| Crystal | Space group | System | Method | δ(Sn) relative to CaSnO3 or SnO2 [mm/s] | Electric quadrupole splitting at the tin nucleus [mm/s] | EFG Vzz (Sn) [×10²¹ V/m²] | EFG asymmetry parameter η at the Sn site |
|---|---|---|---|---|---|---|---|
| RuRhSn4 | I4/mcm | 119Sn Mössbauer spectrum | r²SCAN | 1.93 | 0.85 | -9.60 | 0.65 |